Computed values

With revTPSS, we obtain for Hg2TeSe (space group P-4m2) (remark: doubtful: it includes the strain energy of another functional's geometry) an energy of mixing from HgTe and HgSe in the F-43m structure of 9.384 meV/atom.